SrCa2SnS4 in P2/m, #10
functional: r²SCAN+rVV10
field gradient Vzz (Sr): -1.26 ×10²¹ V/m²
field gradient's asymmetry (Sr): 0.17
quadrupole coupling size (Sr): 9.27 MHz
highest NQR line (Sr): 1.54 MHz
field gradient Vzz (Sn): -0.31 ×10²¹ V/m²
field gradient's asymmetry (Sn): 0.89

CaCu5-type ThNi5
functional: r²SCAN
field gradient Vzz (Th): 13.1 ×10²¹ V/m²
field gradient's asymmetry (Th): 0.00
quadrupole coupling size (Th): 988 MHz
highest NQR line (Th): 296 MHz

Y4AlN3 in P6_3/mmc, #194
functional: r²SCAN
field gradient Vzz (Al): -6.45 ×10²¹ V/m²
field gradient's asymmetry (Al): 0.00
quadrupole coupling size (Al): 22.9 MHz
highest NQR line (Al): 6.86 MHz

Ba4Ag4Si2Te9 in Pbam, #55
functional: r²SCAN+rVV10
field gradient Vzz (Ba): 2.50 ×10²¹ V/m²
field gradient's asymmetry (Ba): 0.82
quadrupole coupling size (Ba): 14.3 MHz
highest NQR line (Ba): 7.88 MHz
field gradient Vzz (Si): -2.71 ×10²¹ V/m²
field gradient's asymmetry (Si): 0.43

Sr2CoRu3Si4 in P-4m2, #115
functional: r²SCAN
field gradient Vzz (Sr): -7.85 ×10²¹ V/m²
field gradient's asymmetry (Sr): 0.01
quadrupole coupling size (Sr): 57.9 MHz
highest NQR line (Sr): 9.65 MHz
field gradient Vzz (Co): -3.38 ×10²¹ V/m²
field gradient's asymmetry (Co): 0.00

Cu2UI8 in C2/m, #12
functional: r²SCAN+rVV10
field gradient Vzz (Cu): -3.48 ×10²¹ V/m²
field gradient's asymmetry (Cu): 0.87
quadrupole coupling size (Cu): 18.5 MHz
highest NQR line (Cu): 10.3 MHz

Na3CaMgCr3Si8O24 in P2, #3
functional: r²SCAN+U
field gradient Vzz (Ca): 4.78 ×10²¹ V/m²
field gradient's asymmetry (Ca): 0.44
quadrupole coupling size (Ca): 4.72 MHz
highest NQR line (Ca): 0.991 MHz
field gradient Vzz (Mg): 0.41 ×10²¹ V/m²
field gradient's asymmetry (Mg): 0.38

PdPt3Ge2 in Pmc2_1, #26
functional: r²SCAN
field gradient Vzz (Pd): 1.56 ×10²¹ V/m²
quadrupole coupling size (Pd): 24.8 MHz
highest NQR line (Pd): 6.99 MHz

TiCr2 in Fd-3m
functional: r²SCAN
field gradient Vzz (Ti): 0.00 ×10²¹ V/m²
field gradient Vzz (Cr): -0.61 ×10²¹ V/m²
field gradient's asymmetry (Cr): 0.00
quadrupole coupling size (Cr): 2.22 MHz
highest NQR line (Cr): 1.11 MHz

ordered Hf0.875Ti0.125O2 in P1, #1
functional: r²SCAN
field gradient Vzz (Ti): 3.83 ×10²¹ V/m²
field gradient's asymmetry (Ti): 0.84
quadrupole coupling size (Ti): 22.8 MHz
highest NQR line (Ti): 4.52 MHz

MgFeGa4 in Pmma, #51
functional: r²SCAN
field gradient Vzz (Mg): -1.39 ×10²¹ V/m²
field gradient's asymmetry (Mg): 0.40
quadrupole coupling size (Mg): 6.71 MHz
highest NQR line (Mg): 1.95 MHz
field gradient Vzz (Fe): 4.15 ×10²¹ V/m²
field gradient's asymmetry (Fe): 0.46

Y2Rh5Zn2In in P4/mbm
functional: r²SCAN
field gradient Vzz (In): -2.58 ×10²¹ V/m²
field gradient's asymmetry (In): 0.00
quadrupole coupling size (In): 48.2 MHz
highest NQR line (In): 8.03 MHz

LaCu6Al5 in Fddd, #70
functional: r²SCAN
field gradient Vzz (La): 4.35 ×10²¹ V/m²
field gradient's asymmetry (La): 0.16
quadrupole coupling size (La): 21.6 MHz
highest NQR line (La): 4.63 MHz

SrYCuSe3 in Pnma, #62
functional: r²SCAN
field gradient Vzz (Cu): -1.01 ×10²¹ V/m²
field gradient's asymmetry (Cu): 0.68
quadrupole coupling size (Cu): 5.39 MHz
highest NQR line (Cu): 2.90 MHz

C22H27Cl2NSn in C2, #5
functional: r²SCAN+rVV10
field gradient Vzz (N): 0.26 ×10²¹ V/m²
field gradient's asymmetry (N): 0.33
quadrupole coupling size (N): 0.127 MHz
highest NQR line (N): 0.106 MHz
field gradient Vzz (Sn): 39.5 ×10²¹ V/m²
field gradient's asymmetry (Sn): 0.07

C10H10Br2Cl6N2Sn in P2_1/c, #14
functional: r²SCAN+rVV10
field gradient Vzz (N): 2.63 ×10²¹ V/m²
field gradient's asymmetry (N): 0.80
quadrupole coupling size (N): 1.30 MHz
highest NQR line (N): 1.23 MHz
field gradient Vzz (Sn): 3.32 ×10²¹ V/m²
field gradient's asymmetry (Sn): 0.33

Bi5Ga3Cl12 in R-3c, #167
functional: r²SCAN+rVV10
field gradient Vzz (Ga): 2.17 ×10²¹ V/m²
field gradient's asymmetry (Ga): 0.70
quadrupole coupling size (Ga): 8.99 MHz
highest NQR line (Ga): 4.85 MHz

LaMg3Ir in P2_1/m, #11
functional: r²SCAN
field gradient Vzz (La): 8.67 ×10²¹ V/m²
quadrupole coupling size (La): 43.2 MHz
highest NQR line (La): 8.96 MHz

ZrRhIrIn in I-4m2, #119
functional: r²SCAN
field gradient Vzz (Zr): -0.90 ×10²¹ V/m²
field gradient's asymmetry (Zr): 0.00
quadrupole coupling size (Zr): 3.82 MHz
highest NQR line (Zr): 1.14 MHz
field gradient's asymmetry (Rh): 0.00

Ti6CN2 in P4_2/mnm, #136
functional: r²SCAN
field gradient Vzz (C): 0.65 ×10²¹ V/m²
field gradient's asymmetry (C): 0.20
field gradient Vzz (N): 0.35 ×10²¹ V/m²
field gradient's asymmetry (N): 0.85
quadrupole coupling size (N): 0.172 MHz
highest NQR line (N): 0.165 MHz

Ti5Ni4Ru in P4/mmm, #123
functional: r²SCAN
field gradient Vzz (Ru): 2.78 ×10²¹ V/m²
field gradient's asymmetry (Ru): 0.00
quadrupole coupling size (Ru): 30.9 MHz
highest NQR line (Ru): 9.27 MHz

Mn2RhAuN in P4/mmm, #123
functional: r²SCAN
field gradient Vzz (Mn): -7.87 ×10²¹ V/m²
field gradient's asymmetry (Mn): 0.26
quadrupole coupling size (Mn): 62.8 MHz
highest NQR line (Mn): 18.6 MHz

RhZnGa2 in Cmcm, #63
functional: r²SCAN
field gradient Vzz (Rh): 4.85 ×10²¹ V/m²
field gradient's asymmetry (Rh): 0.07
field gradient Vzz (Zn): -7.47 ×10²¹ V/m²
field gradient's asymmetry (Zn): 0.35
quadrupole coupling size (Zn): 22.0 MHz
highest NQR line (Zn): 6.46 MHz

GeTa3(PO4)6 in R3, #146
functional: r²SCAN
field gradient Vzz (Ge): 0.178 ×10²¹ V/m²
field gradient's asymmetry (Ge): 0.00
quadrupole coupling size (Ge): 0.842 MHz
highest NQR line (Ge): 0.140 MHz